DFT results

Q: What does the RPA on a reaction (on r²SCAN's orbitals) give for hematite (Fe2O3) (reaction: anode_Li)?
A: The average discharge voltage to a 0.05 V cutoff vs. Li metal (RPA) is 1.65 V.